DFT results

- GeNb₉Ni₄ (I4/mcm, #140): GGA-PBE unit-cell volume 888.7 Å³, number of atoms in the cell 56
- GaSrZn (Imm2, #44): N12 unit-cell volume (12 atoms) 273.4 Å³
- BInN₂ (P3m1, #156): GGA-PBE unit-cell volume (4 atoms) 42.94 Å³, volume per atom 10.74 Å³
- CrCuPt₂ (P4/mmm, #123): GGA-PBEsol unit-cell volume (4 atoms) 53.32 Å³, volume per atom 13.33 Å³
- PMCA copper zinc tin sulphide: r²SCAN unit-cell volume (8 atoms) 158.3 Å³
- Al₂Co₆Fe₃In (Immm, #71): GGA-PBEsol unit-cell volume (Z = 2) 280.3 Å³, volume per atom 11.68 Å³
- In4Se3S (P3m1): PBEsol+D3 unit-cell volume (8 atoms) 219.7 Å³
- La₅O₉Y (R3, #146): GGA-PBE unit-cell volume (hexagonal axes, Z = 3) 728.8 Å³, volume per atom 16.20 Å³
- Ta2NbSi2 (P4/mbm): GGA-PBEsol unit-cell volume (Z = 2) 155.2 Å³, volume per atom 15.52 Å³
- Bi₂SnZr₆ (P6̄2m, #189): AM05 unit-cell volume (9 atoms) 207.3 Å³
- BiNbO₆Pb₂ (Amm2, #38): LDA unit-cell volume (20 atoms) 319.8 Å³
- FINa (I4/mmm, #139): r2SCAN+SOC unit-cell volume (Z = 4) 289.4 Å³, volume per atom 24.11 Å³